Compound & Symmetry & Theory & Result & expt. \\
\hline
AgCa$_2$O$_6$Ta & P2$_1$/m & a learned potential, harmonic, at constant volume, without any electrons' part, on a structure that the potential relaxed and DFT didn't & lattice specific heat C$_v$ at 298 K (harmonic phonons, ML potential) 195 J/(mol K) & - \\
AsCoNi & P4/nmm & PBEsol+DMFT & Sommerfeld coefficient γ 2.544 mJ/(mol K²) & - \\
Al$_3$GaSb$_4$ & Cm & r2SCAN & lowest zone-center optical phonon frequency (negative if imaginary) 46.12 cm-1; mean coefficient of linear thermal expansion at room temperature 4.380 ppm/°C; Gruneisen gamma at room temperature 0.558; isobaric heat capacity at room temperature 184.08 J/(mol K); entropy at 298.15 K 271.20 J/(mol K) & - \\
CuInSeS & R3m & r2SCAN & energy above hull (E$_{hull}$) 79 meV per atom; atomisation energy per atom 3.46 eV/atom; density of states at the Fermi level 0.16 per eV per atom; unenhanced Sommerfeld coefficient γ 1.52 mJ/(mol K²); theoretical density 5.22 g/cm3 & - \\
Rb2KPu2O7 & I4/mmm & r2SCAN & energy above hull (E$_{hull}$) 51 meV per atom; atomisation energy per atom 4.95 eV/atom; density of states at the Fermi level 0.25 per eV per atom; unenhanced Sommerfeld coefficient γ 7.2 mJ/(mol K²); theoretical density 6.53 g/cm3; heat of formation with spin-orbit effects included -2.623 eV/atom & - \\
Ta3W & P4/mmm & PBEsol & lowest zone-center optical phonon frequency (negative if imaginary) 118.9 cm-1; mean coefficient of linear thermal expansion at room temperature 5.936 ppm/°C; Gruneisen gamma at room temperature 1.738; isobaric heat capacity at room temperature 100.00 J/(mol K); entropy at 298.15 K 151.40 J/(mol K) & - \\
AsBiLaY & R3m & r2SCAN+rVV10 & energy above hull (E$_{hull}$) 75 meV per atom; atomisation energy per atom 5.04 eV/atom; density of states at the Fermi level 0.11 per eV per atom; unenhanced Sommerfeld coefficient γ 1.08 mJ/(mol K²); theoretical density 7.06 g/cm3; heat of formation with spin-orbit effects included -1.492 eV/atom & - \\
O$_2$RbY & R$\bar{3}$m & PBEsol & entropy at 298.15 K 106.44 J/(mol K) & - \\
C40 Si$_2$Ta & P6$_4$22 & Eliashberg theory (on r2SCAN's linear response, with PBEsol's spin-orbit correction) & electronic heat capacity coefficient calculated with r2SCAN, after any correction for spin-orbit interaction 3.15 mJ/(mol K²); anisotropic Migdal–Eliashberg critical temperature T$_c$ (r²SCAN, SOC-corrected where applicable) 0.5 K; electron-phonon coupling constant 0.40; superconducting critical temperature T$_c$ from the isotropic Eliashberg equations 0.4 K; intrinsic London penetration depth from r²SCAN, with any correction for spin-orbit coupling 64 nm; intrinsic coherence length ξ$_0$ (r²SCAN, SOC-corrected where applicable) 1100 nm & Sommerfeld coefficient = 3.21 mJ/(mol K²) (low-temperature specific heat), superconducting temperature = 0.353 K \\
BiZr$_5$ & P$\bar{6}$2m & r2SCAN & energy above hull (E$_{hull}$) 115 meV per atom; atomisation energy per atom 5.22 eV/atom; density of states at the Fermi level 1.10 per eV per atom; unenhanced Sommerfeld coefficient γ 15.54 mJ/(mol K²); theoretical density 7.86 g/cm3; heat of formation with spin-orbit effects included -0.081 eV/atom & - \\
Ge$_4$IrNi$_3$Sr$_2$ & P$\bar{4}$m2 & r2SCAN & energy above hull (E$_{hull}$) 38 meV per atom; atomisation energy per atom 4.55 eV/atom; density of states at the Fermi level 0.48 per eV per atom; unenhanced Sommerfeld coefficient γ 11.3 mJ/(mol K²); theoretical density 7.90 g/cm3; heat of formation with spin-orbit effects included -0.529 eV/atom & - \\
Ga$_3$NiPt$_2$Zr$_3$ & P$\bar{6}$2m & PBEsol+DMFT & Sommerfeld coefficient γ 4.986 mJ/(mol K²) & - \\
InTe$_8$Zr$_4$ & R$\bar{3}$m & r2SCAN+rVV10 & energy above hull (E$_{hull}$) 25 meV per atom; atomisation energy per atom 4.54 eV/atom; density of states at the Fermi level 0.35 per eV per atom; unenhanced Sommerfeld coefficient γ 10.7 mJ/(mol K²); theoretical density 5.87 g/cm3; heat of formation with spin-orbit effects included -0.945 eV/atom & - \\
Mg3Zn3Al8 & Immm & r2SCAN & energy above hull (E$_{hull}$) 102 meV per atom; atomisation energy per atom 2.69 eV/atom; density of states at the Fermi level 0.31 per eV per atom; unenhanced Sommerfeld coefficient γ 10.2 mJ/(mol K²); theoretical density 3.26 g/cm3 & - \\
LiRu$_2$Si & Fm$\bar{3}$m & a learned potential, harmonic, on a structure that the potential relaxed and DFT didn't & edge ratio ν$_{high}$/ν$_{low}$ of the lowest-lying vibrational band gap predicted by an ML potential (1 for a gapless spectrum) 1.5; MLIP zero-point energy E$_{ZPE}$ 51.4 meV per atom; vibrational entropy at 298 K from a machine-learning potential 98.4 J/(mol K) & - \\
MgN$_2$Zr & P3m1 & r2SCAN, harmonic & ratio of the frequencies just above and just below the lowest phonon gap in r2SCAN (1 for a gapless spectrum) 1.14; zero-point vibrational energy (ZPVE) from the r2SCAN meta-GGA 70.7 meV per atom; S$_{vib}$(298 K, r2SCAN) 66.0 J/(mol K) & - \\
BrHg$_2$Na & Cmcm & r2SCAN+rVV10 & energy above hull (E$_{hull}$) 92 meV per atom; atomisation energy per atom 1.83 eV/atom; density of states at the Fermi level 0.10 per eV per atom; unenhanced Sommerfeld coefficient γ 0.96 mJ/(mol K²); theoretical density 7.77 g/cm3; heat of formation with spin-orbit effects included -0.799 eV/atom & - \\
Li$_4$Mg$_2$PbSn & P$\bar{4}$m2 & r2SCAN & energy above hull (E$_{hull}$) 4 meV per atom; atomisation energy per atom 2.34 eV/atom; density of states at the Fermi level 0.07 per eV per atom; unenhanced Sommerfeld coefficient γ 1.20 mJ/(mol K²); theoretical density 4.22 g/cm3; heat of formation with spin-orbit effects included -0.373 eV/atom & - \\
AlScZr$_2$ & P4/mmm & PBEsol & lowest zone-center optical phonon frequency (negative if imaginary) 113.9 cm-1; mean coefficient of linear thermal expansion at room temperature 8.793 ppm/°C; Gruneisen gamma at room temperature 1.212; isobaric heat capacity at room temperature 97.84 J/(mol K); entropy at 298.15 K 133.68 J/(mol K) & - \\
Rh$_4$Sc$_5$Zr & P4/mmm & r2SCAN & energy above hull (E$_{hull}$) 27 meV per atom; atomisation energy per atom 5.60 eV/atom; density of states at the Fermi level 0.51 per eV per atom; unenhanced Sommerfeld coefficient γ 11.9 mJ/(mol K²); theoretical density 6.72 g/cm3 & - \\
AuPdPtZr & I$\bar{4}$m2 & r2SCAN & energy above hull (E$_{hull}$) 9 meV per atom; atomisation energy per atom 5.56 eV/atom; density of states at the Fermi level 0.32 per eV per atom; unenhanced Sommerfeld coefficient γ 2.96 mJ/(mol K²); theoretical density 14.57 g/cm3; heat of formation with spin-orbit effects included -0.840 eV/atom & - \\
Pd$_2$PtZn$_3$Zr$_3$ & P$\bar{6}$2m & PBEsol+DMFT & Sommerfeld coefficient γ 13.419 mJ/(mol K²) & - \\
La2PtCu3Sn4 & P-4m2 & r2SCAN & energy above hull (E$_{hull}$) 32 meV per atom; atomisation energy per atom 4.43 eV/atom; density of states at the Fermi level 0.41 per eV per atom; unenhanced Sommerfeld coefficient γ 9.6 mJ/(mol K²); theoretical density 8.65 g/cm3; heat of formation with spin-orbit effects included -0.597 eV/atom & - \\
Ag$_6$Ba$_4$F$_{19}$ & I23 & r2SCAN & energy above hull (E$_{hull}$) 31 meV per atom; atomisation energy per atom 3.93 eV/atom; density of states at the Fermi level 0.23 per eV per atom; unenhanced Sommerfeld coefficient γ 16.0 mJ/(mol K²); theoretical density 5.63 g/cm3 & - \\